Hf3TiCN3 (P4/mmm, tetragonal); r2SCAN+D3(BJ)-ATM+SOC; volume of the unit cell (Z = 1) 90.12 Å³; volume per atom 11.26 Å³
BaAgC2 (P4/mmm); PBEsol+D3(BJ); volume of the unit cell 71.54 Å³; number of formula units Z 1
rocksalt PbTe; PBEsol; volume of the unit cell 267.6 Å³; number of formula units Z 4
Cs2VPbI6 (Fm-3m); PBEsol; volume of the unit cell (40 atoms) 1662 Å³; volume per atom 41.55 Å³